Calculated properties

When Mg0.7Ga0.3O1.15 in contact with 4H-SiC is calculated with dielectric-dependent PBE0 (remark: a learned potential made the glass), the theoretical Eg of the dielectric is 5.344 eV.

When Si0.9La0.1O1.67N0.19 in contact with 4H-SiC is calculated with dielectric-dependent PBE0 (remark: a learned potential made the glass), the theoretical Eg of the dielectric is 7.506 eV.

We ran dielectric-dependent PBE0 on Ge2Sc2O7 in contact with 4H-SiC (remark: a learned potential made the glass) and found that its theoretical Eg of the dielectric is 5.99 eV.

We ran dielectric-dependent PBE0 on silica in contact with InAlAs2 (remark: a learned potential made the glass; this method failed its lab check) and found that its theoretical Eg of the dielectric is 9.830 eV.

We ran dielectric-dependent PBE0 on SiO1.71N0.19 in contact with gallium arsenide (remark: a learned potential made the glass; this method failed its lab check) and found that its theoretical Eg of the dielectric is 8.546 eV.

We ran dielectric-dependent PBE0 on Be0.6La0.4O1.2 in contact with 4H-SiC (remark: a learned potential made the glass) and found that its theoretical Eg of the dielectric is 6.147 eV.

When Zr0.6Ta0.4O2.2 in contact with 4H-SiC is calculated with dielectric-dependent PBE0 (remark: a learned potential made the glass), the theoretical Eg of the dielectric is 5.487 eV.

We ran dielectric-dependent PBE0 on hafnium silicate in contact with 4H-SiC (remark: a learned potential made the glass) and found that its theoretical Eg of the dielectric is 7.560 eV.

We ran dielectric-dependent PBE0 on amorphous Hf0.8Be0.2O1.8 on 4H-SiC (remark: a learned potential made the glass) and found that its theoretical Eg of the dielectric is 6.262 eV.

When amorphous Si0.9Al0.1O1.95 on GaN is calculated with dielectric-dependent PBE0 (remark: a learned potential made the glass), the theoretical Eg of the dielectric is 9.318 eV.